First-principles data

orthorhombic BaRh2Ge4S6 in Pbca
functional: r2SCAN
B_0: 80 GPa

monoclinic KH4C2PO6 in P2_1
functional: r2SCAN
effective electron mass at 9° to the ab-plane normal: 5.5 m₀
effective mass of electrons at an angle of 9° to the crystallographic a axis: 24 m₀
effective mass of electrons along the crystallographic b axis: 28 m₀